Computed values

## Ir$_2$ZrScLa (I$\bar{4}$m2, #119)
r²SCAN results
mean Bader basin volume (La): 23.1 Å³
mean Bader basin volume (Sc): 11.3 Å³
mean Bader basin volume (Zr): 15.8 Å³
mean Bader basin volume (Ir): 31.0 Å³

## BiZnCs$_2$H (P2$_1$/m, #11)
r2SCAN+rVV10 results
mean Bader basin volume (Cs): 43.1 Å³
mean Bader basin volume (Zn): 23.1 Å³
mean Bader basin volume (Bi): 56.1 Å³
mean Bader basin volume (H): 14.5 Å³

## C$_{12}$H$_{22}$O$_4$Pb (P$\bar{1}$, #2)
r2SCAN+rVV10 results
mean Bader basin volume (Pb): 23.0 Å³
mean Bader basin volume (H): 6.7 Å³
mean Bader basin volume (C): 8.0 Å³
mean Bader basin volume (O): 15.8 Å³

## NiCo$_5$Ti$_4$ (P4/mmm, #123)
r²SCAN results
mean Bader basin volume (Ti): 9.7 Å³
mean Bader basin volume (Co): 15.4 Å³
mean Bader basin volume (Ni): 12.2 Å³

## AuCoY$_2$ (P4/mmm, #123)
r²SCAN results
mean Bader basin volume (Y): 15.8 Å³
mean Bader basin volume (Co): 24.1 Å³
mean Bader basin volume (Au): 29.6 Å³

## SnRbI$_2$Br (P2$_1$/m, #11)
r2SCAN+rVV10 results
mean Bader basin volume (Rb): 30.2 Å³
mean Bader basin volume (Sn): 27.4 Å³
mean Bader basin volume (I): 52.4 Å³
mean Bader basin volume (Br): 44.8 Å³

## GaFeMnCr (I$\bar{4}$m2, #119)
r²SCAN results
mean Bader basin volume (Cr): 12.0 Å³
mean Bader basin volume (Mn): 12.6 Å³
mean Bader basin volume (Fe): 13.5 Å³
mean Bader basin volume (Ga): 15.0 Å³

## NbTiB$_4$ (P6/mmm, #191)
r²SCAN results
mean Bader basin volume (Ti): 8.3 Å³
mean Bader basin volume (Nb): 11.4 Å³
mean Bader basin volume (B): 8.4 Å³

## Sn$_3$ZnIr$_2$Ca$_2$ (Cm, #8)
r²SCAN results
mean Bader basin volume (Ca): 13.9 Å³
mean Bader basin volume (Ir): 26.6 Å³
mean Bader basin volume (Zn): 17.7 Å³
mean Bader basin volume (Sn): 24.5 Å³

## In$_5$La$_6$Ca (Immm, #71)
r²SCAN results
mean Bader basin volume (Ca): 17.8 Å³
mean Bader basin volume (La): 27.9 Å³
mean Bader basin volume (In): 39.6 Å³

## Ca$_3$NaSbO$_6$ (R$\bar{3}$c, #167)
r²SCAN results
mean Bader basin volume (Na): 7.6 Å³
mean Bader basin volume (Ca): 12.1 Å³
mean Bader basin volume (Sb): 8.7 Å³
mean Bader basin volume (O): 15.0 Å³

## Rh$_5$Sr$_2$Ge$_4$ (Fmmm, #69)
r²SCAN results
mean Bader basin volume (Sr): 18.5 Å³
mean Bader basin volume (Rh): 20.6 Å³
mean Bader basin volume (Ge): 17.0 Å³

## V$_2$PaInO$_8$ (I$\bar{4}$, #82)
r²SCAN results
mean Bader basin volume (In): 11.2 Å³
mean Bader basin volume (Pa): 14.6 Å³
mean Bader basin volume (V): 7.7 Å³
mean Bader basin volume (O): 12.1 Å³

## HfCrSi (P-62m)
r²SCAN results
mean Bader basin volume (Hf): 14.0 Å³
mean Bader basin volume (Cr): 13.2 Å³
mean Bader basin volume (Si): 19.5 Å³

## Sn$_5$Ni$_2$ (C2/c, #15)
r²SCAN results
mean Bader basin volume (Ni): 15.3 Å³
mean Bader basin volume (Sn): 22.8 Å³

## Rh$_{12}$CoFe$_3$ (P4/mmm, #123)
r²SCAN results
mean Bader basin volume (Fe): 9.9 Å³
mean Bader basin volume (Co): 10.1 Å³
mean Bader basin volume (Rh): 14.6 Å³

## LuPt2Cu3 (R3m)
r²SCAN results
mean Bader basin volume (Lu): 13.0 Å³
mean Bader basin volume (Pt): 20.2 Å³
mean Bader basin volume (Cu): 11.9 Å³

## CuLa$_2$O$_4$ (Cmce, #64)
r2SCAN+U results
mean Bader basin volume (La): 18.1 Å³
mean Bader basin volume (Cu): 8.4 Å³
mean Bader basin volume (O): 12.8 Å³

## V$_2$MnRb$_2$O$_6$Cl$_2$ (Iba2, #45)
r2SCAN+U results
mean Bader basin volume (Rb): 27.2 Å³
mean Bader basin volume (Mn): 11.4 Å³
mean Bader basin volume (V): 7.7 Å³
mean Bader basin volume (O): 17.8 Å³
mean Bader basin volume (Cl): 31.5 Å³

## CuRhTa$_2$ (P4mm, #99)
r²SCAN results
mean Bader basin volume (Ta): 15.5 Å³
mean Bader basin volume (Rh): 17.5 Å³
mean Bader basin volume (Cu): 13.1 Å³

## ZnRu$_2$Zr$_3$ (P4/mmm, #123)
r²SCAN results
mean Bader basin volume (Zr): 14.1 Å³
mean Bader basin volume (Ru): 22.2 Å³
mean Bader basin volume (Zn): 19.3 Å³

## Pt$_5$PdRh$_6$ (Immm, #71)
r²SCAN results
mean Bader basin volume (Rh): 13.6 Å³
mean Bader basin volume (Pd): 13.8 Å³
mean Bader basin volume (Pt): 15.6 Å³

## Ni$_7$Si$_3$ (C2/m, #12)
r²SCAN results
mean Bader basin volume (Ni): 10.7 Å³
mean Bader basin volume (Si): 10.3 Å³

## SrFe$_3$O$_{13}$P$_3$ (P2$_1$/m, #11)
r2SCAN+U results
mean Bader basin volume (Sr): 16.9 Å³
mean Bader basin volume (Fe): 8.2 Å³
mean Bader basin volume (P): 2.8 Å³
mean Bader basin volume (O): 15.2 Å³